r2SCAN run on AuMg5 in Cmcm finished: spectral reflectance R(λ) at 450 nm = 84 %, spectral reflectance R(λ) at 550 nm = 84 %, spectral reflectance R(λ) at 633 nm = 85 %, spectral reflectance R(λ) at 650 nm = 85 %
r2SCAN run on ZrPa2Ca3N6 in C2/m finished: spectral reflectance R(λ) at 450 nm = 24 %, spectral reflectance R(λ) at 550 nm = 21 %, spectral reflectance R(λ) at 633 nm = 14 %, spectral reflectance R(λ) at 650 nm = 14 %
r2SCAN run on Zn5Au4Ni in P4/mmm finished: spectral reflectance R(λ) at 450 nm = 59 %, spectral reflectance R(λ) at 550 nm = 63 %, spectral reflectance R(λ) at 633 nm = 70 %, spectral reflectance R(λ) at 650 nm = 73 %
r2SCAN run on Sc4GeAs2S in P2/m finished: spectral reflectance R(λ) at 450 nm = 40 %, spectral reflectance R(λ) at 550 nm = 41 %, spectral reflectance R(λ) at 633 nm = 41 %, spectral reflectance R(λ) at 650 nm = 40 %
r2SCAN run on CaLa2Rh2 in P4/mbm finished: spectral reflectance R(λ) at 450 nm = 57 %, spectral reflectance R(λ) at 550 nm = 52 %, spectral reflectance R(λ) at 633 nm = 54 %, spectral reflectance R(λ) at 650 nm = 56 %
r2SCAN run on NbTa2Ti in Fm-3m finished: spectral reflectance R(λ) at 450 nm = 47 %, spectral reflectance R(λ) at 550 nm = 43 %, spectral reflectance R(λ) at 633 nm = 49 %, spectral reflectance R(λ) at 650 nm = 53 %
r2SCAN run on Fe3Si in P63/mmc finished: spectral reflectance R(λ) at 450 nm = 56 %, spectral reflectance R(λ) at 550 nm = 57 %, spectral reflectance R(λ) at 633 nm = 56 %, spectral reflectance R(λ) at 650 nm = 56 %
r2SCAN run on Zn4Rh2Ca3 in C2/m finished: spectral reflectance R(λ) at 450 nm = 56 %, spectral reflectance R(λ) at 550 nm = 58 %, spectral reflectance R(λ) at 633 nm = 59 %, spectral reflectance R(λ) at 650 nm = 59 %
r2SCAN run on CoCuSe6 in P-1 finished: spectral reflectance R(λ) at 450 nm = 41 %, spectral reflectance R(λ) at 550 nm = 42 %, spectral reflectance R(λ) at 633 nm = 41 %, spectral reflectance R(λ) at 650 nm = 41 %
r2SCAN run on MnCo3N4 in I-42m finished: spectral reflectance R(λ) at 450 nm = 56 %, spectral reflectance R(λ) at 550 nm = 56 %, spectral reflectance R(λ) at 633 nm = 57 %, spectral reflectance R(λ) at 650 nm = 58 %
r2SCAN run on PdAgZnGa in F-43m finished: spectral reflectance R(λ) at 450 nm = 45 %, spectral reflectance R(λ) at 550 nm = 43 %, spectral reflectance R(λ) at 633 nm = 76 %, spectral reflectance R(λ) at 650 nm = 80 %
r2SCAN run on ZrNi4Ag in F-43m finished: spectral reflectance R(λ) at 450 nm = 51 %, spectral reflectance R(λ) at 550 nm = 59 %, spectral reflectance R(λ) at 633 nm = 67 %, spectral reflectance R(λ) at 650 nm = 68 %
r2SCAN run on ZrPt2 in Pnma finished: spectral reflectance R(λ) at 450 nm = 47 %, spectral reflectance R(λ) at 550 nm = 50 %, spectral reflectance R(λ) at 633 nm = 54 %, spectral reflectance R(λ) at 650 nm = 55 %
r2SCAN run on Sn3Pd12Ti in P4/mmm finished: spectral reflectance R(λ) at 450 nm = 61 %, spectral reflectance R(λ) at 550 nm = 68 %, spectral reflectance R(λ) at 633 nm = 66 %, spectral reflectance R(λ) at 650 nm = 65 %
r2SCAN run on Sr2MgRh4Sn3 in P-4m2 finished: spectral reflectance R(λ) at 450 nm = 57 %, spectral reflectance R(λ) at 550 nm = 53 %, spectral reflectance R(λ) at 633 nm = 58 %, spectral reflectance R(λ) at 650 nm = 59 %
r2SCAN run on Sn8MgLa2 in P4/mmm finished: spectral reflectance R(λ) at 450 nm = 67 %, spectral reflectance R(λ) at 550 nm = 71 %, spectral reflectance R(λ) at 633 nm = 74 %, spectral reflectance R(λ) at 650 nm = 75 %
r2SCAN run on HgPd6Ti in P4/mmm finished: spectral reflectance R(λ) at 450 nm = 66 %, spectral reflectance R(λ) at 550 nm = 67 %, spectral reflectance R(λ) at 633 nm = 64 %, spectral reflectance R(λ) at 650 nm = 62 %
r²SCAN+rVV10 run on AgTe5 in Cmcm finished: spectral reflectance R(λ) at 450 nm = 83 %, spectral reflectance R(λ) at 550 nm = 83 %, spectral reflectance R(λ) at 633 nm = 83 %, spectral reflectance R(λ) at 650 nm = 82 %
r2SCAN run on Ag3Ga2Al in Pmmn finished: spectral reflectance R(λ) at 450 nm = 75 %, spectral reflectance R(λ) at 550 nm = 73 %, spectral reflectance R(λ) at 633 nm = 74 %, spectral reflectance R(λ) at 650 nm = 75 %